At the r2SCAN level, the barium yttrium oxide Ba2Y2O5 (P4/mmm) shows a hole mass (in the ab plane) of 1.1 m_e. At the vdW-DF2 level, Li2TaNbO6 (Amm2) (-0.5% biaxial strain in the (001) plane) shows an energy relative to the unstrained cell of 0.305 meV/atom and a mean in-plane stress, positive in tension of -0.665 GPa. According to r2SCAN, Ca2Sb2O5 (Pnma) has an electron density of states mass of 1.6 m_e, an effective density of conduction states at 300 K of 5.3e+19 per cm³, a distance to the next conduction band of 0.00 eV, a hole mass of 0.62 m_e, a hole density of states mass of 1.6 m_e and an effective density of valence states at 300 K of 5e+19 per cm³. At the r²SCAN shifted to the HSE06 gap level, K7BaY2B15O30 (R32) shows a refractive index at 589 nm (across c) of 1.55 and a refractive index at 589 nm (along c) of 1.56.